Compound & Space group & Method & Remark & Result \\
\hline
orthorhombic perovskite BaTiO$_{3}$ & - & DFT (PBE) & - & volume of the unit cell (10 atoms) 135.5 Å³ \\
PbHg$_{4}$Se$_{2}$Te$_{3}$ & I-4m2, #119 & DFT (PBEsol) & - & unit cell volume (20 atoms) 685.8 Å³ \\
InTe & R3m & PET-OMAD-S+D3(BJ) (machine-learned potential) & - & conventional cell volume (hexagonal axes, Z = 6) 391.9 Å³; volume per atom 32.66 Å³ \\
Pt$_{2}$SSe$_{3}$ & P3m1, #156 & DFT-LDA & - & cell volume (6 atoms) 111.3 Å³ \\
scandium niobium boride ScNb$_{2}$B$_{4}$ & Immm, #71 & r²SCAN+rVV10+SOC & - & cell volume V (Z = 2) 149.7 Å³ \\
zirconium carbide Zr$_{2}$C & P-3m1, #164 & r2SCAN meta-GGA & - & unit cell volume 52.38 Å³; number of atoms in the cell 3 \\
CoCu3 & R-3m & MACE-MPA-0 (machine-learned potential) & - & unit-cell volume (hexagonal axes, 12 atoms) 140.2 Å³ \\
Sb2Si3S9 & P63/m & HSE06 hybrid DFT & - & unit cell volume (Z = 2) 769.5 Å³; volume per atom 27.48 Å³ \\
lithium cadmium chloride Li$_{2}$CdCl$_{4}$ & Imma, #74 & r²SCAN+rVV10 & - & unit cell volume (28 atoms) 589.7 Å³ \\
Ga$_{2}$In$_{2}$Se$_{3}$Te$_{3}$ & P2/m, #10 & HSE06+D3(BJ) & - & cell volume 250.2 Å³; number of formula units Z 1 \\
zirconium tungsten titanium oxide ZrWTi$_{2}$O$_{8}$ & Pmmm, #47 & DFT (PBEsol) & - & cell volume V 134.9 Å³; number of formula units Z 1 \\
FeCoMn$_{2}$ intermetallic & Fm-3m, #225 & DFT (PBE) & - & cell volume V 183.0 Å³; number of atoms in the cell 16 \\
LaYNi$_{4}$Ga$_{2}$ intermetallic & P-6m2, #187 & DFT (PBEsol) & - & unit cell volume 134.0 Å³; number of formula units Z 1; volume per atom 16.75 Å³ \\
Pb$_{2}$Si$_{3}$C$_{4}$Ge & R3m, #160 & DFT-LDA & - & unit cell volume (hexagonal axes) 450.7 Å³; number of formula units Z 3 \\
zinc titanium molybdenum oxide ZnTiMoO$_{6}$ & R3, #146 & r2SCAN meta-GGA & - & unit cell volume (hexagonal axes, 27 atoms) 311.3 Å³ \\
FeSi-type RuSi & - & DFT-LDA & - & volume of the unit cell 102.1 Å³; number of atoms in the cell 8 \\
Sc$_{2}$In$_{2}$Sb$_{3}$F$_{3}$ & C2, #5 & DFT (PBEsol) & doubtful: it relaxed to a cell whose proportions differ from the given one's by over 8% & volume of the unit cell 495.0 Å³; number of formula units Z 2 \\
Mg4HfN4 & Cmcm & r2SCAN meta-GGA & - & unit-cell volume 463.3 Å³; number of formula units Z 4 \\
Cd$_{4}$Hg$_{4}$Te$_{7}$Se & P3m1, #156 & Stillinger-Weber (force field) & - & volume of the conventional unit cell 528.4 Å³; number of formula units Z 1 \\
InB$_{2}$P$_{3}$ & Fmm2, #42 & r²SCAN+rVV10 & - & unit cell volume 461.0 Å³; number of formula units Z 4 \\
potassium chromium sulfide K$_{4}$CrS$_{4}$ & P4$_{2}$/nmc, #137 & r²SCAN+rVV10 & - & volume of the conventional unit cell (18 atoms) 508.9 Å³ \\
LiLuO2 & Fd-3m & HSE06 hybrid DFT & - & cell volume (64 atoms) 762.2 Å³; volume per atom 11.91 Å³ \\
hafnium tin oxide HfSnO$_{4}$ & P-4m2, #115 & r2SCAN meta-GGA & - & cell volume V 67.05 Å³; number of formula units Z 1 \\
Sc$_{7}$O$_{3}$N$_{4}$ & R3m, #160 & r2SCAN meta-GGA & - & unit cell volume (hexagonal axes) 533.8 Å³; number of atoms in the cell 42 \\